formula	symmetry	experiment	functional	phonon entropy S$_{ph}$(50 K) [J/(mol K)]	phonon entropy S$_{ph}$(100 K) [J/(mol K)]	phonon entropy S$_{ph}$(200 K) [J/(mol K)]	phonon entropy S$_{ph}$(298 K) [J/(mol K)]	phonon entropy S$_{ph}$(600 K) [J/(mol K)]	phonon entropy S$_{ph}$(1000 K) [J/(mol K)]
Sc$_3$AsTe$_3$	P2$_1$/m	-	r²SCAN+rVV10	30.1	93.1	191.1	256.2	375.2	463.4
KV$_5$Se$_8$	Cm	-	DFT (r2SCAN)	49	162	351	479	715	892
Na2UTe2O10	C2/m	-	DFT (r2SCAN)	27	90	219	322	546	728
AgSeO4	C2/c	-	DFT (r2SCAN)	20.4	50.4	102.0	142.8	231.0	303.0
CuSeO$_3$	P2$_1$/c	CuSeO3 (orthorhombic, Pbca): standard entropy = 103.5 J/(mol K) (298 K)	r²SCAN+rVV10	8.5	29.0	70.5	105.0	179.5	240.0
Ca$_2$Bi$_2$O$_2$S$_3$	C2/m	-	DFT (r2SCAN)	34.2	97.2	205.2	282.6	430.2	543.6
KBe$_2$(BO$_3$)F$_2$	R$\bar{3}$c	-	DFT (r2SCAN)	13.5	44.1	101.7	151.2	266.4	369.0
TaMnCoAl	F-43m	-	DFT (r2SCAN)	3.6	20.4	62.0	95.2	160.0	210.0
Sr$_3$SbBO$_3$	P6$_3$/mmc	-	DFT (r2SCAN)	23.2	76.0	160.0	220.0	339.2	435.2
CuRhSiS$_4$	Imma	-	DFT (r2SCAN)	7.7	35.0	101.5	156.8	268.8	355.6
MgFeP$_4$O$_{12}$	C2/c	-	r²SCAN+U	16	63	175	274	508	713
Sr$_6$GaRu$_2$O$_{12}$	C2/m	-	DFT (r2SCAN)	34	136	340	502	834	1092
orthorhombic SiP$_2$	Pnma	-	r²SCAN+rVV10	4.2	15.6	41.1	63.0	109.5	146.4
LiSrSbS$_3$	P2$_1$/c	-	DFT (r2SCAN)	24.6	69.0	145.2	198.6	298.8	374.4
delafossite CuRhO2	R-3m	-	DFT (r2SCAN)	6.8	22.4	52.4	79.2	138.0	186.4
CsK(ClO4)2	R-3m	-	DFT (r2SCAN)	70	149	253	328	492	631